Simulation summary

r²SCAN predicts that CoRu<sub>2</sub>Ga<sub>2</sub>Al (space group P4/mmm) has a unit cell volume (6 atoms) of 77.16 Å³. PET-OMAD-S (machine-learned potential) gives barium metavanadate (BaV<sub>2</sub>O<sub>6</sub>) (space group C2/m) a unit cell volume of 322.9 Å³ and a number of atoms in the cell of 18. r²SCAN+rVV10 gives NaMg<sub>2</sub>AlS<sub>4</sub> (space group Pmn2<sub>1</sub>) a unit cell volume of 363.0 Å³ and a number of formula units Z of 2. r²SCAN predicts that Sr<sub>2</sub>OCl<sub>2</sub> (space group Cmmm) has a unit cell volume (10 atoms) of 240.6 Å³. r²SCAN+U gives MgNiGeO<sub>4</sub> (space group Imma) a unit cell volume (28 atoms) of 288.4 Å³. r²SCAN gives Zr<sub>3</sub>GeO<sub>8</sub> (space group I-42m) a unit cell volume of 264.2 Å³ and a number of atoms in the cell of 24. AM05 predicts that cobalt monogermanide (CoGe) (space group Pm-3m) has a unit cell volume (2 atoms) of 23.84 Å³. SG4 gives Zn<sub>4</sub>GaSn (space group Pmmm) a unit cell volume (6 atoms) of 101.5 Å³.